DFT results

| crystal | symmetry | functional | wire grid polarizer contrast ratio at 248 nm [dB] | wire-grid polarizer transmittance at 248 nm [%] |
|---|---|---|---|---|
| Ba2BiAlTe5 | Pnma | Meep, on r²SCAN with the gap of HSE06 | 38.5 | 42 |